## Sr4Bi2O in P21/m
r2SCAN+rVV10 results
shear modulus: 17.7 GPa
Young's modulus: 43.8 GPa
Poisson ratio: 0.24
density: 5.49 g/cm³
hydrostatic bulk modulus: 26.0 GPa
universal anisotropy index: 1.4

## HfCu2Zn5 in Immm
r²SCAN results
bulk modulus: 118 GPa

## EuCdGeS4 in Ama2
r²SCAN results
cohesive energy: 3.85 eV per atom

## V2ReMoS8 in Pmm2, neutral H interstitial, 24-atom cell
r2SCAN+rVV10 results
largest shift of a host atom: 0.164 Å

## C9H14N2O2S in P-1
r2SCAN+rVV10 results
energy above hull: 143 meV/atom
cohesive energy: 4.56 eV/atom
density: 1.44 g/cm³

## YPt5Ge2 in Immm
r²SCAN results
shear modulus: 53.2 GPa
Young's modulus: 145 GPa
Poisson ratio: 0.36
density: 14.6 g/cm³
hydrostatic bulk modulus: 169 GPa
universal anisotropy index: 0.36

## Ca5Si2N6 in C2/m, H_i defect
r2SCAN with HSE06 band edges results
transition level above valence band (+1/-1): 2.00 eV
transition level below conduction band (+1/-1): 1.73 eV

## CrVO4-type InVO4
HSE results
remark: doubtful: it includes the strain energy of another functional's geometry
energy of formation: -2.16 eV/atom